Computed values

r2SCAN meta-GGA run on TbCd₃ (P6₃/mmc, No. 194) finished: colour CIELAB (L*) = 82, colour CIELAB (a*) = -2, colour CIELAB (b*) = 5, colour CIELAB (C*) = 5
r2SCAN meta-GGA run on SrLaGaGe (Amm2) finished: states at the Fermi level = 0.32 per eV per atom
r²SCAN+rVV10 with HSE06 band edges run on Fm-3m NaBr(110) on Immm RbO(001) finished: valence offset (film less substrate) = -4.09 eV, conduction offset (film less substrate) = -2.25 eV
GGA-PBEsol run on Mg₂LaBiO₆ (R3, No. 146), R3 order with 62% unlike pairs finished: energy relative to the R3 order with 100% unlike pairs = 74.52 meV/atom
r2SCAN meta-GGA run on CaPd₂Al₃ (P6/mmm, No. 191) finished: elastic constant (C11) = 171 GPa, elastic constant (C12) = 63.5 GPa, elastic constant (C13) = 71.6 GPa, elastic constant (C33) = 205 GPa, elastic constant (C44) = 59.6 GPa
r2SCAN meta-GGA run on CoNi₃Si₂ (Ibam, No. 72) finished: mean Bader basin volume (Co) = 10.9 Å³, mean Bader basin volume (Ni) = 11.6 Å³, mean Bader basin volume (Si) = 10.9 Å³
r2SCAN meta-GGA run on CaAg(SeO₃)₂ (C2/c, No. 15) finished: elastic constant (C11) = 87.8 GPa, elastic constant (C12) = 16.4 GPa, elastic constant (C13) = 48.0 GPa, elastic constant (C22) = 51.0 GPa, elastic constant (C23) = 20.2 GPa, elastic constant (C33) = 134 GPa
r2SCAN meta-GGA run on PdCu5Al2 (Pbam) finished: density = 7.93 g/cm³, energy above competing phases = 41 meV/atom, cohesive energy = 4.14 eV/atom, states at Fermi level = 0.33 per eV per atom
r²SCAN+rVV10 run on Na₅AuSb₂ (R3̄m, No. 166) finished: formation energy = -0.5 eV/atom
r²SCAN+U run on BaMn(PO₄)₂ (C2/m, No. 12) finished: electron density of states mass = 14 m_e, effective density of conduction states at 300 K = 1.3e+21 per cm³, distance to the next conduction band of its spin = 0.18 eV, hole mass = 2.6 m_e, hole density of states mass = 3.8 m_e, effective density of valence states at 300 K = 1.8e+20 per cm³
HSE06 hybrid DFT run on RbLi₇Si₂O₈ (C2/m, No. 12) finished: theoretical band gap = 6.7 eV
r2SCAN meta-GGA run on La₅Y₄Mg (P4/mmm, No. 123) finished: states at the Fermi level per eV per atom of its element (La 5d) = 0.92, states at the Fermi level per eV per atom of its element (La 4f) = 0.098, states at the Fermi level per eV per atom of its element (Y 4d) = 0.76
GGA-PBEsol run on HfZrMo₄ (F4̄3m, No. 216) finished: lowest optical phonon at the zone centre (negative if imaginary) = 139.9 cm⁻¹
r²SCAN+rVV10 run on silver(II) hexafluoroantimonate (P1̄, No. 2) (remark: the magnetic order is undecided) finished: magnetic moment = 0.1 μB/atom
strained cells' levels (r²SCAN, without spin-orbit coupling) run on AgInTeSe (Cc, No. 9), temperature: 300, bands: hse06, carriers: holes, doping: 19 finished: holes' deformation potential = 2.7 eV
r2SCAN meta-GGA run on MgCu₅Al₂ (I4₁/amd, No. 141) finished: states at the Fermi level per eV per atom of its element (Cu 3d) = 0.078, states at the Fermi level per eV per atom of its element (Al 3p) = 0.40
HSE06 hybrid DFT run on Bi₁₂RhTa₂IO₂₈ (P1, No. 1) finished: magnetic moment = 0.0 μB/atom
r²SCAN+rVV10 run on P-6m2 InSe(0001) on P4/nmm BaHI(001) finished: work of separation = 0.181 J/m², shortest distance across = 3.78 Å, interface dipole = 0.136 eV
r²SCAN with HSE06 band edges run on chalcopyrite silver aluminium diselenide, missing aluminum atom finished: transition level above valence band (-2/-3) = 1.73 eV, transition level below conduction band (-2/-3) = 0.58 eV
BLYP run on Zr₂Nb₂CoIrSi₄ (C222, No. 21) finished: density of states within about 0.2 eV of the Fermi level = 0.918 states/eV per atom, spin polarisation near the Fermi level = -7.83 %, largest spin moment on one atom = 0.888 μB
r2SCAN meta-GGA run on Sr₂Pd₂Zn₁₅ (R3̄m, No. 166) finished: elastic constant (C11) = 145 GPa, elastic constant (C12) = 53.1 GPa, elastic constant (C13) = 43.8 GPa, elastic constant (C33) = 133 GPa, elastic constant (C44) = 31.0 GPa, elastic constant (C14) = -1.0 GPa
MACE-MPA-0 (machine-learned potential) run on La6As2P3Te (C2/m) finished: lowest optical phonon at the zone centre (negative if imaginary) = 60.78 cm⁻¹
r2SCAN meta-GGA run on cubic praseodymium dihydride finished: permittivity at 633 nm (ε1) = 6.1, permittivity at 633 nm (ε2) = 3.1
r2SCAN meta-GGA run on ZrTaC2 (R-3m) finished: wavelength (dip in reflectance) = 580 nm, reflectance (dip in reflectance) = 25 %
r2SCAN meta-GGA run on Tl₂RhF₈ (C2/m, No. 12) finished: theoretical band gap with spin-orbit coupling = 0.00 eV
r²SCAN with HSE06's shift run on a-Si₂₉Zr₄.₃O₆₆.₇ (remark: a learned potential made the glass) finished: theoretical Tauc gap = 6.39 eV, refractive index at 633 nm = 1.527
GGA-PBEsol run on In₈Te₅SeS₂, atomically thin sheet finished: formation energy = -0.3 eV/atom
HSE12s run on Nb₂VW (P4/mmm, No. 123) finished: lowest optical phonon at the zone centre (negative if imaginary) = 94.80 cm⁻¹
r²SCAN+U run on FeAuO3 (Pnma), element: O finished: energy of a vacancy of O in a face = 1.08 eV
r2SCAN meta-GGA run on Sr₂Ag₂Au (C2/m, No. 12) finished: width of hyperbolic range = 0.00 eV, mean interband ε2 from 800 to 2500 nm = 30
r2SCAN meta-GGA run on Hf₂VGe₂ (P4/mbm, No. 127) finished: formation energy = -0.7 eV/atom
r²SCAN + SOC run on C15H10ClNO (P-1) finished: valence spin splitting = 0.00 meV, valence spin splitting coefficient α = 0.00 eV Å, conduction spin splitting = 0.00 meV, conduction spin splitting coefficient α = 0.00 eV Å